Simulation summary

compound; space group; functional; result
Ti₂Sn; P6₃/mmc; revTPSS; "unit cell volume 106.4 Å³; number of atoms in the cell 6; volume per atom 17.73 Å³"
Co₂GaGe₂; P3̄m1; r2SCAN meta-GGA; "volume of the unit cell 67.14 Å³; number of formula units Z 1"